Simulation summary

Ca3Mn5O24Sr5Ti3 (P1) was studied in r2SCAN+U, where its magnetisation equals 0.079 T.
Within r2SCAN meta-GGA, AlIr5Ta4 (Pmmm) is found to have a states at the Fermi level of 0.62 per eV per atom.